Simulation summary

tetragonal Ga2GeS [I-42d] | r²SCAN | cell volume: 353.0 Å³ | number of formula units Z: 4
tetragonal Cd2GeP4Si [I-4] | r²SCAN | volume of the unit cell: 349.0 Å³ | number of formula units Z: 2